DFT results

At the PET-MAD-S 1.6+D3(BJ) (machine-learned potential) level, AlAsSiS (P3m1) shows a cell volume (Z = 1) of 88.56 Å³.

At the DFT-PBEsol level, Ta2W3C2N3 (P3m1) shows a volume of the unit cell of 104.1 Å³ and a number of atoms in the cell of 10.

At the DFT-r2SCAN level, VPbS2 (P63/mmc) shows a cell volume (8 atoms) of 161.5 Å³ and a volume per atom of 20.19 Å³.

According to MACE-MPA-0 (machine-learned potential), CrMnB8 (C2/m) has a unit cell volume of 149.3 Å³ and a number of atoms in the cell of 20.

At the optB88-vdW level, PdNiGe (Pmn21) shows a cell volume V of 169.8 Å³ and a number of atoms in the cell of 12.

According to MACE-MPA-0 (machine-learned potential), Sc3YB2N6 (Cm) has a unit cell volume of 360.6 Å³ and a number of formula units Z of 2.

At the r²SCAN+rVV10 level, Sr3CaO4 (Pm-3m) shows a unit-cell volume of 129.8 Å³ and a number of formula units Z of 1.

At the DFT-PBEsol level, GaAl2 (C2/m) shows a unit-cell volume (12 atoms) of 200.3 Å³.

At the DFT (LDA) level, Rb3BiCl6 (Fm-3m) shows a unit cell volume (40 atoms) of 1416 Å³.

According to DFT-r2SCAN, olivine Mn2GeS4 has a unit cell volume of 566.7 Å³, a number of atoms in the cell of 28 and a volume per atom of 20.24 Å³.

According to PET-OMat-S (machine-learned potential), In4B4N4AsP3 (P3m1) has a unit-cell volume (16 atoms) of 230.3 Å³.

According to N12, anatase-type zirconium(IV) oxide has a cell volume V of 168.4 Å³ and a number of atoms in the cell of 12.

According to DFT-r2SCAN, CdHg2ZnTe4 (R3m) has a unit-cell volume (hexagonal axes) of 808.1 Å³ and a number of formula units Z of 3.

At the r²SCAN+rVV10 level, LiGaGe2P4 (I-42m) shows a unit cell volume (Z = 2) of 317.1 Å³.

At the MACE-MPA-0+D3(BJ) (machine-learned potential) level, Cu2TlAlS4 (I-4) shows a conventional cell volume of 318.1 Å³, a number of formula units Z of 2 and a volume per atom of 19.88 Å³.

At the DFT-HSE06 level, Au2ZnSiS2Se2 (C2) shows a volume of the unit cell (Z = 2) of 361.1 Å³ and a volume per atom of 22.57 Å³.